Simulation summary

We ran DFT (r2SCAN) on YFePt6 (space group P4/mmm) and found that its site moments (Fe) is 3.65 μB.